compound & symmetry & method & result \\
\hline
Hg3BeTe4 & I-42m & HSE06 + SOC & carrier concentration n = p in the undoped material at 300 K 1.2e+13 cm⁻³; carrier concentration n = p in the undoped material at 600 K 1.6e+16 cm⁻³; carrier concentration n = p in the undoped material at 900 K 2.4e+17 cm⁻³ \\
Ag2GeO3 & Cmc21 & HSE06 + SOC & carrier concentration n = p in the undoped material at 600 K 7.3e+14 cm⁻³; carrier concentration n = p in the undoped material at 900 K 7.1e+16 cm⁻³ \\